DFT results

According to r²SCAN, monoclinic Zn₂As₂O₇ (zinc pyroarsenate) (space group #15) has a rms displacement at 298 K (Zn, a) of 0.105 Å, a rms displacement at 298 K (Zn, b) of 0.079 Å, a rms displacement at 298 K (Zn, c) of 0.101 Å, a rms displacement at 298 K (As, a) of 0.084 Å, a rms displacement at 298 K (As, b) of 0.081 Å and a rms displacement at 298 K (As, c) of 0.077 Å.
According to r²SCAN, monoclinic BaTa₂O₆ (barium metatantalate) (space group #12) has a rms displacement at 298 K (Ba, a) of 0.162 Å, a rms displacement at 298 K (Ba, b) of 0.084 Å, a rms displacement at 298 K (Ba, c) of 0.102 Å, a rms displacement at 298 K (Ta, a) of 0.072 Å, a rms displacement at 298 K (Ta, b) of 0.061 Å and a rms displacement at 298 K (Ta, c) of 0.076 Å.
According to r²SCAN+U, orthorhombic SrV₂O₅ (space group #59) has a rms displacement at 298 K (Sr, a) of 0.070 Å, a rms displacement at 298 K (Sr, b) of 0.098 Å, a rms displacement at 298 K (Sr, c) of 0.095 Å, a rms displacement at 298 K (V, a) of 0.061 Å, a rms displacement at 298 K (V, b) of 0.064 Å and a rms displacement at 298 K (V, c) of 0.090 Å.
According to r²SCAN+U, BiFeSbO6 (space group P312) has a rms displacement at 298 K (Bi, c) of 0.065 Å, a rms displacement at 298 K (Bi, perpendicular to c) of 0.069 Å, a rms displacement at 298 K (Fe, c) of 0.081 Å, a rms displacement at 298 K (Fe, perpendicular to c) of 0.062 Å, a rms displacement at 298 K (Sb, c) of 0.068 Å and a rms displacement at 298 K (Sb, perpendicular to c) of 0.056 Å.
According to r²SCAN, Si2ON2 (space group Cmc21) has a rms displacement at 298 K (N, a) of 0.078 Å, a rms displacement at 298 K (N, b) of 0.059 Å and a rms displacement at 298 K (N, c) of 0.056 Å.
At the r²SCAN level, orthorhombic MgGeN2 (space group Pna21) shows a rms displacement at 298 K (Mg, a) of 0.070 Å, a rms displacement at 298 K (Mg, b) of 0.067 Å, a rms displacement at 298 K (Mg, c) of 0.074 Å, a rms displacement at 298 K (Ge, a) of 0.054 Å, a rms displacement at 298 K (Ge, b) of 0.055 Å and a rms displacement at 298 K (Ge, c) of 0.055 Å.
According to r²SCAN+rVV10, monoclinic Ba₃In₂As₄ (space group #12) has a rms displacement at 298 K (Ba, a) of 0.127 Å, a rms displacement at 298 K (Ba, b) of 0.118 Å, a rms displacement at 298 K (Ba, c) of 0.145 Å, a rms displacement at 298 K (In, a) of 0.122 Å and a rms displacement at 298 K (In, b) of 0.109 Å.
At the r²SCAN+rVV10 level, trigonal Mg₂Ga₂Se₂S₃ (space group #164) shows a rms displacement at 298 K (S, c) of 0.094 Å and a rms displacement at 298 K (S, perpendicular to c) of 0.098 Å.
At the r²SCAN level, rhombohedral CdHPO₃ (cadmium phosphite) (space group #148) shows a rms displacement at 298 K (O, c) of 0.113 Å and a rms displacement at 298 K (O, perpendicular to c) of 0.114 Å.
At the r²SCAN level, hexagonal BaSnSi₃O₉ (space group #188) shows a rms displacement at 298 K (O, c) of 0.102 Å and a rms displacement at 298 K (O, perpendicular to c) of 0.089 Å.
According to r²SCAN, monoclinic SrAg₂SnF₈ (space group #10) has a rms displacement at 298 K (Ag, a) of 0.175 Å, a rms displacement at 298 K (Ag, b) of 0.119 Å, a rms displacement at 298 K (Ag, c) of 0.125 Å, a rms displacement at 298 K (Sr, a) of 0.116 Å, a rms displacement at 298 K (Sr, b) of 0.095 Å and a rms displacement at 298 K (Sr, c) of 0.129 Å.
According to r²SCAN, trigonal ScAlIrO₆ (space group #163) has a rms displacement at 298 K (O, c) of 0.073 Å and a rms displacement at 298 K (O, perpendicular to c) of 0.068 Å.
At the r²SCAN level, monoclinic NiTi₄S₈ (space group #12) shows a rms displacement at 298 K (S, a) of 0.081 Å, a rms displacement at 298 K (S, b) of 0.078 Å and a rms displacement at 298 K (S, c) of 0.079 Å.
According to r²SCAN, orthorhombic SrPdO₃ (space group #63) has a rms displacement at 298 K (O, a) of 0.074 Å, a rms displacement at 298 K (O, b) of 0.072 Å and a rms displacement at 298 K (O, c) of 0.072 Å.
At the r²SCAN level, LaYCu2O2S2 (space group P4mm) shows a rms displacement at 298 K (La, c) of 0.081 Å, a rms displacement at 298 K (La, perpendicular to c) of 0.070 Å, a rms displacement at 298 K (Y, c) of 0.078 Å, a rms displacement at 298 K (Y, perpendicular to c) of 0.077 Å, a rms displacement at 298 K (Cu, c) of 0.144 Å and a rms displacement at 298 K (Cu, perpendicular to c) of 0.145 Å.
At the r²SCAN level, thortveitite-type erbium disilicate shows a rms displacement at 298 K (O, a) of 0.081 Å, a rms displacement at 298 K (O, b) of 0.095 Å and a rms displacement at 298 K (O, c) of 0.087 Å.
According to r²SCAN+rVV10, Sr2CaSnSe4 (space group P2/m) has a rms displacement at 298 K (Sn, a) of 0.116 Å, a rms displacement at 298 K (Sn, b) of 0.125 Å, a rms displacement at 298 K (Sn, c) of 0.127 Å, a rms displacement at 298 K (Se, a) of 0.100 Å, a rms displacement at 298 K (Se, b) of 0.100 Å and a rms displacement at 298 K (Se, c) of 0.101 Å.
According to r²SCAN, hexagonal La₃CuSiS₇ (space group #173) has a rms displacement at 298 K (S, c) of 0.094 Å and a rms displacement at 298 K (S, perpendicular to c) of 0.090 Å.
At the r²SCAN+U level, triclinic BaLaMnNbO₆ (space group #1) shows a rms displacement at 298 K (Mn, a) of 0.075 Å, a rms displacement at 298 K (Mn, b) of 0.077 Å, a rms displacement at 298 K (Mn, c) of 0.077 Å, a rms displacement at 298 K (Nb, a) of 0.062 Å, a rms displacement at 298 K (Nb, b) of 0.064 Å and a rms displacement at 298 K (Nb, c) of 0.063 Å.
According to r²SCAN, monoclinic ordered CaSe₀.₂₅S₀.₇₅ (space group #13) has a rms displacement at 298 K (Ca, a) of 0.091 Å, a rms displacement at 298 K (Ca, b) of 0.091 Å, a rms displacement at 298 K (Ca, c) of 0.091 Å, a rms displacement at 298 K (Se, a) of 0.085 Å, a rms displacement at 298 K (Se, b) of 0.085 Å and a rms displacement at 298 K (Se, c) of 0.086 Å.
According to r²SCAN, tetragonal NbCuGa₂ (space group #123) has a rms displacement at 298 K (Nb, c) of 0.056 Å, a rms displacement at 298 K (Nb, perpendicular to c) of 0.061 Å, a rms displacement at 298 K (Cu, c) of 0.100 Å, a rms displacement at 298 K (Cu, perpendicular to c) of 0.084 Å, a rms displacement at 298 K (Ga, c) of 0.069 Å and a rms displacement at 298 K (Ga, perpendicular to c) of 0.078 Å.
At the r²SCAN level, Ag6ZnF12 (space group R-3) shows a rms displacement at 298 K (Ag, c) of 0.095 Å, a rms displacement at 298 K (Ag, perpendicular to c) of 0.130 Å, a rms displacement at 298 K (Zn, c) of 0.089 Å, a rms displacement at 298 K (Zn, perpendicular to c) of 0.100 Å, a rms displacement at 298 K (F, c) of 0.137 Å and a rms displacement at 298 K (F, perpendicular to c) of 0.149 Å.
At the r²SCAN level, monoclinic NiCr₅S₈ (space group #10) shows a rms displacement at 298 K (S, a) of 0.075 Å, a rms displacement at 298 K (S, b) of 0.074 Å and a rms displacement at 298 K (S, c) of 0.080 Å.
According to r²SCAN, trigonal CaZn₂F₆ (space group #162) has a rms displacement at 298 K (Ca, c) of 0.083 Å, a rms displacement at 298 K (Ca, perpendicular to c) of 0.096 Å, a rms displacement at 298 K (Zn, c) of 0.107 Å, a rms displacement at 298 K (Zn, perpendicular to c) of 0.087 Å, a rms displacement at 298 K (F, c) of 0.121 Å and a rms displacement at 298 K (F, perpendicular to c) of 0.112 Å.
According to r²SCAN, Ba7Sc(BO3)6 (space group R-3) has a rms displacement at 298 K (O, c) of 0.106 Å and a rms displacement at 298 K (O, perpendicular to c) of 0.116 Å.
At the r²SCAN+U level, AgMnPdO4 (space group Imma) shows a rms displacement at 298 K (Ag, a) of 0.121 Å, a rms displacement at 298 K (Ag, b) of 0.101 Å, a rms displacement at 298 K (Ag, c) of 0.096 Å, a rms displacement at 298 K (Mn, a) of 0.080 Å, a rms displacement at 298 K (Mn, b) of 0.076 Å and a rms displacement at 298 K (Mn, c) of 0.081 Å.
At the r²SCAN+U level, mullite-type Bi₂Fe₄O₉ shows a rms displacement at 298 K (Bi, a) of 0.082 Å, a rms displacement at 298 K (Bi, b) of 0.078 Å, a rms displacement at 298 K (Bi, c) of 0.093 Å, a rms displacement at 298 K (Fe, a) of 0.080 Å, a rms displacement at 298 K (Fe, b) of 0.075 Å and a rms displacement at 298 K (Fe, c) of 0.072 Å.
At the r²SCAN level, tetragonal BeCdSi₂P₄ (space group #82) shows a rms displacement at 298 K (Be, c) of 0.094 Å, a rms displacement at 298 K (Be, perpendicular to c) of 0.094 Å, a rms displacement at 298 K (Cd, c) of 0.097 Å, a rms displacement at 298 K (Cd, perpendicular to c) of 0.093 Å, a rms displacement at 298 K (Si, c) of 0.074 Å and a rms displacement at 298 K (Si, perpendicular to c) of 0.077 Å.
At the r²SCAN+U level, rhombohedral Mg₂TaMoO₆ (space group #146) shows a rms displacement at 298 K (O, c) of 0.076 Å and a rms displacement at 298 K (O, perpendicular to c) of 0.071 Å.
At the r²SCAN level, Gd3SbO3 (space group C2/m) shows a rms displacement at 298 K (Gd, a) of 0.078 Å, a rms displacement at 298 K (Gd, b) of 0.071 Å, a rms displacement at 298 K (Gd, c) of 0.082 Å, a rms displacement at 298 K (Sb, a) of 0.083 Å, a rms displacement at 298 K (Sb, b) of 0.082 Å and a rms displacement at 298 K (Sb, c) of 0.084 Å.
According to r²SCAN, trigonal Li₂EuSiO₄ (space group #152) has a rms displacement at 298 K (O, c) of 0.083 Å and a rms displacement at 298 K (O, perpendicular to c) of 0.082 Å.
According to r²SCAN+rVV10, tetragonal ordered Hg₀.₅Cd₀.₅Te (space group #122) has a rms displacement at 298 K (Hg, c) of 0.193 Å, a rms displacement at 298 K (Hg, perpendicular to c) of 0.202 Å, a rms displacement at 298 K (Cd, c) of 0.168 Å, a rms displacement at 298 K (Cd, perpendicular to c) of 0.166 Å, a rms displacement at 298 K (Te, c) of 0.146 Å and a rms displacement at 298 K (Te, perpendicular to c) of 0.146 Å.